DFT results

[r²SCAN] Rb2Zr3OF12 (R-3m): unit cell volume (hexagonal axes) = 1548 Å³, number of atoms in the cell = 108
[r2SCAN+D3(BJ)] ZnInAl (P4/nmm): unit cell volume = 111.2 Å³, number of atoms in the cell = 6
[r2SCAN+rVV10] LiNpSn2Cl8 (P-1): cell volume V (12 atoms) = 332.9 Å³, volume per atom = 27.74 Å³
[HSE06] BaSrCaTeO6 (Cm): cell volume (Z = 2) = 288.4 Å³
[SG4] HgSnSTe (I-4m2): unit-cell volume (Z = 4) = 403.8 Å³, volume per atom = 25.24 Å³
[BLYP] rutile TiO2 (P42/mnm): unit cell volume = 65.52 Å³, number of atoms in the cell = 6
[r2SCAN+rVV10] graţianite (Bi2MnS4): volume of the conventional unit cell = 653.2 Å³, number of formula units Z = 4
[PBEsol] CdZnGeO4 (Pmma): cell volume V (14 atoms) = 165.8 Å³